Computed values

crystal; symmetry; case; theory; remark; result
Zr5NbC5; C2/m; -0.75% uniaxial strain along [001]; r2SCAN+D3(BJ)-ATM; -; "DOS within ~0.4 eV of E_F 0.313 states/eV per atom; total energy per atom referenced to zero strain 0.879 meV/atom; axial stress under uniaxial loading (tensile positive) -2.772 GPa"
Y6In3O2; I4/mmm; +1.6% biaxial strain in the (001) plane; HISS; -; "DOS within ~0.4 eV of E_F 0.332 states/eV per atom; total energy per atom referenced to zero strain 3.759 meV/atom; avg. in-plane stress (+ = tension) 1.850 GPa"
ordered Ta1.75Nb0.25Au; #107; -; LDA; -; DOS within ~0.4 eV of E_F 0.718 states/eV per atom
pyrochlore Y2V2O7; -; 3 GPa; r2SCAN; doubtful; DOS within ~0.4 eV of E_F 0.235 states/eV per atom